When Sr6CaSn(BO3)6 (11-20) (R-3, no. 148) (outermost layer O, subsurface a half-occupied layer of Sr and Sr, from the bulk band edges) is calculated with HSE06, the surface electron affinity χ is -0.65 eV.